DFT results

Cs3SrNi2F9 in P-3m1
functional: HSE06 hybrid DFT
sizes of the largest moments within atomic spheres (Ni): 1.76 μB

ordered CoSe0.5S0.5 in P2
functional: r2SCAN with spin–orbit coupling
magnetic anisotropy constant: 1.51 MJ/m³
magnetic anisotropy energy: 0.33 meV per magnetic atom

Cu2MnGeTe2S2 in C2
functional: r2SCAN meta-GGA
formation energy: -0.38 eV per atom

LiCdSb in F-43m, at T = 300 K
functional: r2SCAN+rVV10
median free path (heat carriers): 59 nm
median speed (heat carriers): 1.9 km/s
median lifetime (heat carriers): 26 ps

LaCr2Si2C in P4/mmm, +1% uniaxial deformation along [001]
functional: rMS-RPBEl
volume: 14.5 Å³ per atom

chalcopyrite AgGaS2, Ga self-interstitial (Ga_{i}), in the growth environment that most promotes this defect
functional: r2SCAN with HSE06 band edges
remark: further charges may be stable
formation energy with Fermi level in mid gap: 2.30 eV

C4H4O5N in P-1
functional: r2SCAN+rVV10
bulk modulus: 23 GPa

Mg5Rh2 in P63/mmc
functional: DFT (PBEsol)
bulk modulus: 76 GPa

MgS(11-20) in R3m, top layer MgS, then MgS, from the bulk band edges
functional: r2SCAN meta-GGA
surface electron affinity: 2.67 eV

AgIn5 in Cmmm
functional: r2SCAN meta-GGA
computed band gap: 0.00 eV

Ni2In3 in P-3m1
functional: r2SCAN meta-GGA
states at the Fermi level per eV per atom of its element (Ni 3d): 0.39
states at the Fermi level per eV per atom of its element (In 5s): 0.034
states at the Fermi level per eV per atom of its element (In 5p): 0.20

Ra2PuO2(PO4)2 in C2/m
functional: r2SCAN meta-GGA
magnetisation: 0.094 T

PbBrCl in Pnma, free holes
functional: HSE06 with spin–orbit coupling
Seebeck coefficient at 900 K (doping 1e+18 per cm³): 779 μV/K
Seebeck coefficient at 900 K (doping 1e+19 per cm³): 580 μV/K
Seebeck coefficient at 900 K (doping 1e+20 per cm³): 383 μV/K
Seebeck coefficient at 900 K (doping 1e+21 per cm³): 190 μV/K

V4CuGa3 in P-4m2
functional: r2SCAN meta-GGA
density: 7.10 g/cm³
cohesive energy: 4.11 eV/atom
states at Fermi level: 0.396 per eV per atom

V12FeSn3 in Pmmm
functional: r2SCAN meta-GGA
field gradient Vzz (Fe): -0.80 ×10²¹ V/m²
field gradient's asymmetry (Fe): 0.87

WMoRhCu in Pmmm, using the WMoRhPt cell parameters
functional: r2SCAN meta-GGA
lowest optical phonon at the zone centre (negative if imaginary): 109.7 cm⁻¹